{"compound": "Ag2CuSbTe4", "space_group": "I-42m", "method": "DFT-r2SCAN", "DOS near E_F (about ±0.2 eV) [states/eV per atom]": 0.353}
{"compound": "TiCoB", "space_group": "P-62m", "method": "DFT-r2SCAN", "mean ε2 over 800–2500 nm (interband only, no Drude term)": 29}
{"compound": "SrBi2As2", "space_group": "R-3m", "method": "r2SCAN+rVV10", "unscreened intraband plasma energy [eV]": 3.97, "lowest unscreened intraband plasma energy over electric-field directions [eV]": 1.43, "lowest plasmon energy ħω_pl [eV]": 13.75, "percentage of solar radiation absorbed by an opaque slab [%]": 49, "visible light transmittance of a 10 nm film [%]": 26, "hyperbolic bandwidth [eV]": 0.00}
{"compound": "Fm-3m Na2S(111) on P63/mmc SrIn2P2(0001)", "method": "r2SCAN+rVV10", "work of separation (WoS) [J/m2]": 0.405, "minimum interfacial distance [Å]": 2.70, "interfacial dipole energy [eV]": -2.64}